Computed values

DFT-r2SCAN predicts that Al1 Ge2 N1 Zr5 in No. 63 has a net magnetic moment of 0.00 μB per formula unit. r2SCAN+rVV10 gives CsScH3 in P63/mmc a net magnetic moment of 0.00 μB per formula unit.